Calculated properties

CsRbSH2Se (space group P4) was studied in r2SCAN+rVV10, where its hole polaron level above the VBM equals 1.82 eV and its self-trapping energy EST of a hole equals 0.49 eV.

Within r2SCAN+rVV10, ReSr2LiN4 (space group P21/m) is found to have a hole polaron level above the VBM of 0.53 eV and a self-trapping energy EST of a hole of 0.11 eV.